{"compound": "LiCs2Cl3", "space_group": "C2/c, monoclinic", "method": "r2SCAN+rVV10", "electrons per atom (filled shells, Cs 5p)": 6.0, "band centre from the valence band top (filled shells, Cs 5p) [eV]": -5.92, "electrons per atom (filled shells, Cl 3p)": 5.8, "band centre from the valence band top (filled shells, Cl 3p) [eV]": -0.61}
{"compound": "GaNi6V", "space_group": "P4/mmm, tetragonal", "method": "r²SCAN", "unscreened plasma energy of free electrons [eV]": 2.06, "lowest plasmon [eV]": 13.24, "plasmonic quality −ε1/ε2 at 633 nm": 0.35, "sunlight absorbed by an opaque piece [%]": 31, "daylight through a 10 nm film [%]": 12, "width of hyperbolic range [eV]": 0.00}
{"compound": "Sn3Ti5O", "space_group": "P6_3/mcm, hexagonal", "method": "r²SCAN", "formation energy [eV/atom]": -0.92}
{"compound": "AlZrRh2", "space_group": "I4/mmm, tetragonal", "method": "r²SCAN", "field gradient Vzz (Rh) [×10²¹ V/m²]": 0.58, "field gradient's asymmetry (Rh)": 0.00, "field gradient Vzz (Zr) [×10²¹ V/m²]": -0.11, "field gradient's asymmetry (Zr)": 0.00, "quadrupole coupling size (Zr) [MHz]": 0.483, "highest NQR line (Zr) [MHz]": 0.145}
{"compound": "AlZr2Mg2", "space_group": "I4/mmm, tetragonal", "method": "HSE", "formation energy [eV/atom]": -0.21}
{"compound": "PbCa3O5", "space_group": "P-43m, cubic", "method": "HSE", "volume [Å³/atom]": 16.4}
{"compound": "Dy0.5In1.5O3", "space_group": "Ia-3, cubic", "system": "random mixed crystal", "method": "HSE", "remark": "4f levels left out", "calculated band gap [eV]": 3.28}
{"compound": "tetragonal CoBiO3", "method": "r2SCAN+U", "mean Bader basin volume (Bi) [Å³]": 18.8, "mean Bader basin volume (Co) [Å³]": 8.8, "mean Bader basin volume (O) [Å³]": 12.8}
{"compound": "PtTi2Te4", "space_group": "C2/m", "method": "r2SCAN+rVV10", "remark": "the magnetic order is undecided", "largest atomic moment [μB]": 0.31, "magnetisation [T]": 0.01, "size of the spin polarisation at Fermi level [%]": 53, "lead of parallel spins over the best other order [meV per magnetic atom]": 0.0}
{"compound": "defect chalcopyrite Al2ZnSe4", "system": "Se self-interstitial (Se_i)", "method": "r2SCAN with HSE06 band edges", "emission width at 300 K (electron capture at charge +1) [eV]": 0.48}
{"compound": "MnNiRhZn", "space_group": "F-43m", "method": "r²SCAN", "reflectance (450 nm) [%]": 46, "reflectance (550 nm) [%]": 52, "reflectance (633 nm) [%]": 58, "reflectance (650 nm) [%]": 59}
{"compound": "Pd2Sc3Y2", "space_group": "C2/m, monoclinic", "method": "r²SCAN", "mean Bader charge (Y) [e]": 1.14, "mean Bader charge (Sc) [e]": 0.95, "mean Bader charge (Pd) [e]": -2.57}
{"compound": "RhTi4C2S", "space_group": "P-6m2, hexagonal", "method": "r²SCAN", "interband ε2 (0.5 eV)": 74, "interband ε2 (0.75 eV)": 46, "interband ε2 (1 eV)": 31, "interband ε2 (1.25 eV)": 30, "interband ε2 (1.5 eV)": 23, "interband ε2 (2 eV)": 18}
{"compound": "Ba2Zn2Ga2Cr7Sn2O22", "space_group": "P-3m1", "method": "HSE", "calculated gap of one spin [eV]": 4.16}
{"compound": "AlVMn2", "space_group": "P4/mmm, tetragonal", "method": "r²SCAN", "mean Bader basin volume (Mn) [Å³]": 15.5, "mean Bader basin volume (V) [Å³]": 11.9, "mean Bader basin volume (Al) [Å³]": 13.1}
{"compound": "Ag5Ca", "space_group": "F-43m, cubic", "method": "SCAN", "density of states within about 0.2 eV of the Fermi level [states/eV per atom]": 0.414}